| Crystal | Symmetry | Method | Result |
|---|---|---|---|
| CsRbSrSnO4 | I-4 | hybrid DFT (HSE06) | unit cell volume 363.7 Å³; number of formula units Z 2 |
| BaLa2S4 | #122 | DFT (r2SCAN) | unit cell volume (28 atoms) 720.7 Å³ |
| W6S3O | Amm2 | r2SCAN+rVV10 | unit cell volume 322.8 Å³; number of atoms in the cell 20; volume per atom 16.14 Å³ |
| Mg5Se2Te3 | #119 | PET-OMAD-S+D3(BJ) (machine-learned potential) | unit cell volume 583.4 Å³; number of formula units Z 2 |
| HfV2In4 | I4/mmm | HSE03+SOC | unit cell volume (Z = 2) 270.1 Å³ |
| Co2NiGa3 | #123 | PET-OMat-S (machine-learned potential) | unit cell volume 72.72 Å³; number of formula units Z 1 |
| Y3Cu2Zn4 | #12 | DFT (r2SCAN) | unit cell volume 349.0 Å³; number of atoms in the cell 18 |
| SiSbTe3 | #148 | optPBE-vdW | unit cell volume (hexagonal axes) 1023 Å³; number of atoms in the cell 30; volume per atom 34.11 Å³ |
| KLa3S2F6 | P4mm | DFT (r2SCAN) | unit cell volume 220.1 Å³; number of atoms in the cell 12; volume per atom 18.34 Å³ |
| YLu3Ni4Sb4 | #215 | MACE-MPA-0 (machine-learned potential) | unit cell volume 248.6 Å³; number of formula units Z 1 |
| W2Mo2GeSi7 | P4mm | HSEsol | unit cell volume 159.5 Å³; number of formula units Z 1 |
| Na2PdCrF7 | #74 | DFT-PBEsol | unit cell volume 577.7 Å³; number of atoms in the cell 44 |
| HfPd2In | Fm-3m | OFR2 | unit cell volume (16 atoms) 275.1 Å³ |
| Pt4SnSe6 | P3m1 | hybrid DFT (HSE06) | unit cell volume 270.4 Å³; number of formula units Z 1 |
| ordered In1.5Ga0.5O3 | #146 | SevenNet-l3i5 (machine-learned potential) | unit cell volume (hexagonal axes) 372.0 Å³; number of atoms in the cell 30; volume per atom 12.40 Å³ |
| Co2WGe2 | #69 | SevenNet-l3i5 (machine-learned potential) | unit cell volume 271.3 Å³; number of formula units Z 4 |